Simulation summary

(101)-oriented CuCa surface (P21/m, monoclinic) by the study of adsorption in HSE06+D4 (starting from r2SCAN's structures) -> ΔE_ads of H (HSE06-D4) -0.54 eV